Calculated properties

formula, symmetry, case, theory, remark, (0/-1) charge transition level above the VBM [eV], (0/-1) charge transition level below the CBM [eV], (-1/-2) charge transition level above the VBM [eV], (-1/-2) charge transition level below the CBM [eV], (-2/-3) charge transition level above the VBM [eV], (-2/-3) charge transition level below the CBM [eV]
Sr3GeO5, P4/ncc, Ni on the Ge site (Ni(Ge)), r²SCAN with HSE06 band edges, further charges may be stable, 1.13, 3.49, 3.04, 1.58, 4.60, 0.02